1. RbBrCl3 (space group P1): r2SCAN+rVV10 Rb 4p orbital occupancy per atom 6.0, mean energy of the filled rubidium 4p states measured from the valence band edge -9.01 eV, Br 4p orbital occupancy per atom 4.9, mean energy of the filled bromine 4p states measured from the valence band edge -2.11 eV, Cl 3p orbital occupancy per atom 5.3, mean energy of the filled chlorine 3p states measured from the valence band edge -1.86 eV
2. Y2ZrIn (space group P4/mmm): r²SCAN imaginary dielectric function ε_2 (interband only) at 3 eV 16, imaginary dielectric function ε_2 (interband only) at 5 eV 6.3
3. Hf6CoTe2 (space group P-62m): r²SCAN heat of formation -0.47 eV per atom
4. Mg2GeS4 (space group Pnma), interstitial H: r2SCAN with HSE06 band edges zero-phonon line energy E_ZPL for capture of a hole by the defect with charge -1 2.06 eV, crossing-point barrier for nonradiative multiphonon hole capture by the center in charge state -1 0.06 eV
5. C12H8Br2CoN4 (space group Pnnm): r2SCAN+rVV10 magnitude of e²qQ/h at the Br site 118 MHz, max. NQR freq. (Br) 59.3 MHz
6. La3Ag2 (space group Fmmm): r2SCAN+D3(BJ)-ATM density of states N(E) averaged over approximately E_F ± 0.4 eV 1.079 states/eV per atom
7. CaZnSn (space group P63mc): r²SCAN plasma frequency along the a axis 1.8 eV, plasma frequency ω_p along c 1.3 eV
8. C24H34N2O2Si2 (space group P-1): r2SCAN+rVV10 mean net atomic charge of N from Bader analysis -1.30 e, mean net atomic charge of H from Bader analysis 0.02 e, mean net atomic charge of Si from Bader analysis 3.02 e, mean net atomic charge of C from Bader analysis -0.06 e, mean net atomic charge of O from Bader analysis -1.40 e
9. C3H5CdNO2S (space group P2_12_12_1): HSE high-frequency relative permittivity 3.33, refractive index 1.83, birefringence δ 0.107, sub-bandgap reflectance 0.085, electronic polarizability 13.1 Å³ per formula unit
10. Si3C (space group Imm2): Tersoff (force field) lowest zone-centre optic mode frequency (negative when imaginary) 185.1 cm-1
11. monazite-type lanthanum arsenate: HSE calculated energy gap 6.37 eV
12. Y6GaBi2 (space group P31m), La substituting for Y (11-fold site), 1 in 18: r²SCAN density of states N(E) averaged over approximately E_F ± 0.4 eV 1.204 states/eV per atom
13. BaLaAuSe3 (space group P2_1/m): r2SCAN + spin-orbit coupling spin splitting of the valence band 0.00 meV, valence-band linear Rashba/Dresselhaus spin-splitting coefficient 0.00 eV Å, spin-splitting energy ΔE (CB) 0.00 meV, spin-splitting strength α in the conduction band 0.00 eV Å
14. Hf2TiIn3 (space group Cmmm): r²SCAN (remark: metallic, and in good metals electrons carry most of the heat) B/G ratio 1.68, longitudinal speed of sound 4.26 km s⁻¹, transverse sound velocity 2.45 km s⁻¹, average sound velocity 2.72 km s⁻¹, Debye characteristic temperature 295 K, κ_L,min 0.68 W m-1 K-1
15. NaSeH (space group R3m): r²SCAN energy above the convex hull 0.0 meV/atom, energy of cohesion 2.69 eV per atom, mass density 2.95 g/cm³
16. In2Al4As3P3 (space group P3m1): DFT-LDA calculated energy gap 0.73 eV
17. Y8P3NSe4 (space group R-3m): r²SCAN imaginary dielectric function ε_2 (interband only) at 3 eV 4.9, imaginary dielectric function ε_2 (interband only) at 5 eV 7.9
18. Mn3In2Br8 (space group C2/m): r2SCAN+U+rVV10 average Bader volume per Mn atom 12.3 Å3, average Bader volume per In atom 32.7 Å3, average Bader volume per Br atom 36.4 Å3
19. In2GaP3 (space group I-4m2), temperature: 300: Boltzmann equation in PET-MAD, on a structure that the potential relaxed and DFT didn't MLIP-BTE fraction of phonon thermal conductivity arising from intermode tunneling at 300 K 0.12 %, 4ph share of the total scattering rate of heat-carrying phonons at 300 K (phonon BTE with an ML potential) 22.7 %, cutoff MFP giving half of the total lattice thermal conductivity at 300 K by the BTE with a machine-learned force field 413.6 nm, lattice thermal conductivity along the a axis at 300 K from the Boltzmann transport equation with a machine learning interatomic potential 42.96 W m-1 K-1, lattice thermal conductivity along the b axis at 300 K from the Boltzmann transport equation with a machine-learning potential 42.96 W m-1 K-1, c-axis κ_lat at 300 K from Boltzmann transport with a machine-learned force field 32.32 W m-1 K-1
20. Cs2Ag2Cu2TaVTe8 (space group P1): r2SCAN+rVV10 lattice thermal conductivity along the a axis at 300 K from the Boltzmann transport equation with r2SCAN 0.27 W m-1 K-1, r2SCAN lattice thermal conductivity κ_L in the b direction at 300 K from the phonon Boltzmann equation 0.47 W m-1 K-1, κ_ph ∥ c (300 K, BTE, r2SCAN) 0.43 W m-1 K-1, MFP below which phonons contribute 50% of κ_lat at 300 K (r²SCAN, BTE) 11.5 nm, κ_L (avg., isotopically pure, 300 K, r2SCAN-BTE) 0.38 W m-1 K-1, four-phonon contribution to the total scattering rate of heat-carrying phonons at 300 K (BTE, r2SCAN) 17.0 %
21. CaHfRh (space group P4/nmm): r²SCAN electric field gradient V_zz at Ca -1.27 ×10²¹ V/m², asymmetry parameter of the electric field gradient at Ca 0.00, magnitude of e²qQ/h at the Ca site 1.26 MHz, max. NQR freq. (Ca) 0.269 MHz, electric field gradient V_zz at Hf 14.9 ×10²¹ V/m², asymmetry parameter of the electric field gradient at Hf 0.00
22. LiPr2(CN2)2F3 (space group C2/c): r²SCAN Pr 5d orbital occupancy per atom 1.2, mean energy of the filled praseodymium 5d states measured from the valence band edge -4.09 eV, C 2p orbital occupancy per atom 1.9, mean energy of the filled carbon 2p states measured from the valence band edge -4.47 eV, N 2p orbital occupancy per atom 3.9, mean energy of the filled nitrogen 2p states measured from the valence band edge -2.79 eV
23. Ba3CeCrS6 (space group R-3c): r2SCAN+rVV10 mean net atomic charge of Ba from Bader analysis 1.48 e, mean net atomic charge of Ce from Bader analysis 1.82 e, mean net atomic charge of Cr from Bader analysis 1.40 e, mean net atomic charge of S from Bader analysis -1.28 e
24. In5P2As2Sb (space group I-4m2): PET-OMAD-S (machine-learned potential) V/N 28.2 A^3/atom